Calculations on Sc4GeSe2O (P2/m) with HSE06 yield a ΔE_f of -1.7 eV per atom.